First-principles data

YPdP (space group P6₃/mmc, No. 194) by r²SCAN => partial DOS of Y 4d states at EF per eV and Y atom 0.46, partial DOS of Pd 4d states at EF per eV and Pd atom 0.074, partial DOS of P 3p states at EF per eV and P atom 0.097
Mg₅AgSn₄ (space group P4/mmm, No. 123) by r²SCAN => partial DOS of Ag 4d states at EF per eV and Ag atom 0.035, partial DOS of Sn 5s states at EF per eV and Sn atom 0.065, partial DOS of Sn 5p states at EF per eV and Sn atom 0.42
YZrIn₂ (space group P4/mmm, No. 123) by r²SCAN => partial DOS of Y 4d states at EF per eV and Y atom 0.76, partial DOS of Zr 4d states at EF per eV and Zr atom 1.15, partial DOS of In 5s states at EF per eV and In atom 0.039, partial DOS of In 5p states at EF per eV and In atom 0.24
Li₂AuSn₂ (space group I4₁/amd, No. 141) by r²SCAN => partial DOS of Au 5d states at EF per eV and Au atom 0.095, partial DOS of Sn 5s states at EF per eV and Sn atom 0.040, partial DOS of Sn 5p states at EF per eV and Sn atom 0.49
Y7Ru2Bi2 (space group Imm2) by r²SCAN => partial DOS of Y 4d states at EF per eV and Y atom 0.59, partial DOS of Ru 4d states at EF per eV and Ru atom 0.36, partial DOS of Bi 6s states at EF per eV and Bi atom 0.014, partial DOS of Bi 6p states at EF per eV and Bi atom 0.30
B2 VRu by r²SCAN => partial DOS of V 3d states at EF per eV and V atom 1.28, partial DOS of Ru 4d states at EF per eV and Ru atom 0.58
Ta₂Ni₃B₂ (space group Cmmm, No. 65) by r²SCAN => partial DOS of Ta 5d states at EF per eV and Ta atom 0.48, partial DOS of Ni 3d states at EF per eV and Ni atom 0.54, partial DOS of B 2p states at EF per eV and B atom 0.069
Tm₅Sb₃ (space group P6₃/mcm, No. 193) by r2SCAN+rVV10 => partial DOS of Tm 5d states at EF per eV and Tm atom 0.94, partial DOS of Sb 5s states at EF per eV and Sb atom 0.008, partial DOS of Sb 5p states at EF per eV and Sb atom 0.094
LaNi2Zn4 (space group P42/mnm) by r²SCAN => partial DOS of La 5d states at EF per eV and La atom 0.97, partial DOS of La 4f states at EF per eV and La atom 0.080, partial DOS of Ni 3d states at EF per eV and Ni atom 0.39, partial DOS of Zn 3d states at EF per eV and Zn atom 0.010
Y₄O (space group Pm-3m, No. 221) by r²SCAN => partial DOS of Y 4d states at EF per eV and Y atom 0.84, partial DOS of O 2p states at EF per eV and O atom 0.041
La2Pd4AuSi3 (space group P-4m2) by r²SCAN => partial DOS of La 5d states at EF per eV and La atom 0.75, partial DOS of La 4f states at EF per eV and La atom 0.084, partial DOS of Pd 4d states at EF per eV and Pd atom 0.28, partial DOS of Au 5d states at EF per eV and Au atom 0.15, partial DOS of Si 3p states at EF per eV and Si atom 0.62
Pt2Ge3 (space group Pnma) by r²SCAN => partial DOS of Pt 5d states at EF per eV and Pt atom 0.13, partial DOS of Ge 4s states at EF per eV and Ge atom 0.029, partial DOS of Ge 4p states at EF per eV and Ge atom 0.22